Simulation summary

HfCeLi2Se4 in No. 10 / r2SCAN / EFG V_zz (Hf): 5.58 ×10²¹ V/m² / EFG asymmetry parameter η at the Hf site: 0.97 / unsigned quadrupole coupling constant (QCC) of Hf: 454 MHz / position of the highest-frequency peak in the hafnium NQR spectrum: 87.6 MHz
RhY4Te3 in No. 13 / r2SCAN+rVV10 / EFG V_zz (Rh): -3.21 ×10²¹ V/m² / EFG asymmetry parameter η at the Rh site: 0.08
C16H16F3NO4 in No. 2 / r2SCAN+rVV10 / EFG V_zz (N): -7.61 ×10²¹ V/m² / EFG asymmetry parameter η at the N site: 0.09 / unsigned quadrupole coupling constant (QCC) of N: 3.76 MHz / position of the highest-frequency peak in the nitrogen NQR spectrum: 2.91 MHz
Zn3AsIBr2 in Pm / r2SCAN+rVV10 / EFG V_zz (As): 3.21 ×10²¹ V/m² / EFG asymmetry parameter η at the As site: 0.94 / unsigned quadrupole coupling constant (QCC) of As: 24.2 MHz / position of the highest-frequency peak in the arsenic NQR spectrum: 13.7 MHz / EFG V_zz (I): -26.7 ×10²¹ V/m² / EFG asymmetry parameter η at the I site: 0.11
Au4Mg4Ba in No. 137 / r2SCAN / EFG V_zz (Ba): -3.94 ×10²¹ V/m² / EFG asymmetry parameter η at the Ba site: 0.00 / unsigned quadrupole coupling constant (QCC) of Ba: 22.5 MHz / position of the highest-frequency peak in the barium NQR spectrum: 11.2 MHz / EFG V_zz (Mg): 0.59 ×10²¹ V/m² / EFG asymmetry parameter η at the Mg site: 0.90
V2FeB2 in Immm / r2SCAN / EFG V_zz (B): 0.12 ×10²¹ V/m² / EFG asymmetry parameter η at the B site: 0.82 / unsigned quadrupole coupling constant (QCC) of B: 0.117 MHz / position of the highest-frequency peak in the boron NQR spectrum: 0.065 MHz
Li2CeN2 in P-3m1 / r2SCAN / EFG V_zz (N): 0.64 ×10²¹ V/m² / EFG asymmetry parameter η at the N site: 0.00 / unsigned quadrupole coupling constant (QCC) of N: 0.315 MHz / position of the highest-frequency peak in the nitrogen NQR spectrum: 0.236 MHz
C4H14MnN8O6 in No. 2 / r2SCAN+rVV10 / EFG V_zz (Mn): 3.93 ×10²¹ V/m² / EFG asymmetry parameter η at the Mn site: 0.88 / unsigned quadrupole coupling constant (QCC) of Mn: 31.3 MHz / position of the highest-frequency peak in the manganese NQR spectrum: 8.45 MHz
YMn9Si2 in I41/amd / r2SCAN / EFG V_zz (Y): 0.76 ×10²¹ V/m² / EFG asymmetry parameter η at the Y site: 0.10 / EFG V_zz (Si): 3.20 ×10²¹ V/m² / EFG asymmetry parameter η at the Si site: 0.21
K2PbB2O6 in No. 166 / r2SCAN / EFG V_zz (K): 1.71 ×10²¹ V/m² / EFG asymmetry parameter η at the K site: 0.00 / unsigned quadrupole coupling constant (QCC) of K: 2.49 MHz / position of the highest-frequency peak in the potassium NQR spectrum: 1.24 MHz / EFG V_zz (Pb): 1.77 ×10²¹ V/m² / EFG asymmetry parameter η at the Pb site: 0.00
ScRh6Si4 in P-6m2 / r2SCAN / EFG V_zz (Sc): -2.11 ×10²¹ V/m² / EFG asymmetry parameter η at the Sc site: 0.00 / unsigned quadrupole coupling constant (QCC) of Sc: 11.2 MHz / position of the highest-frequency peak in the scandium NQR spectrum: 2.41 MHz
PuBiSrO6 in No. 163 / r2SCAN+U / EFG V_zz (Sr): 2.18 ×10²¹ V/m² / EFG asymmetry parameter η at the Sr site: 0.00 / unsigned quadrupole coupling constant (QCC) of Sr: 16.1 MHz / position of the highest-frequency peak in the strontium NQR spectrum: 2.69 MHz / EFG V_zz (Bi): 3.16 ×10²¹ V/m² / EFG asymmetry parameter η at the Bi site: 0.00
K2MgPb in Cmcm / r2SCAN / EFG V_zz (K): -1.03 ×10²¹ V/m² / EFG asymmetry parameter η at the K site: 0.51 / unsigned quadrupole coupling constant (QCC) of K: 1.50 MHz / position of the highest-frequency peak in the potassium NQR spectrum: 0.784 MHz / EFG V_zz (Mg): -3.67 ×10²¹ V/m² / EFG asymmetry parameter η at the Mg site: 0.08
In2Ba7Se6F8 in No. 12 / r2SCAN / EFG V_zz (In): -8.99 ×10²¹ V/m² / EFG asymmetry parameter η at the In site: 0.41 / unsigned quadrupole coupling constant (QCC) of In: 168 MHz / position of the highest-frequency peak in the indium NQR spectrum: 27.6 MHz
GaLa4SbN in No. 63 / r2SCAN+rVV10 / EFG V_zz (Ga): -1.06 ×10²¹ V/m² / EFG asymmetry parameter η at the Ga site: 0.30 / unsigned quadrupole coupling constant (QCC) of Ga: 4.40 MHz / position of the highest-frequency peak in the gallium NQR spectrum: 2.23 MHz / EFG V_zz (Sb): -9.38 ×10²¹ V/m² / EFG asymmetry parameter η at the Sb site: 0.33
CrMnS4 in No. 10 / r2SCAN+rVV10 / EFG V_zz (Mn): -0.43 ×10²¹ V/m² / EFG asymmetry parameter η at the Mn site: 0.77 / unsigned quadrupole coupling constant (QCC) of Mn: 3.39 MHz / position of the highest-frequency peak in the manganese NQR spectrum: 0.932 MHz / EFG V_zz (Cr): -0.34 ×10²¹ V/m² / EFG asymmetry parameter η at the Cr site: 0.58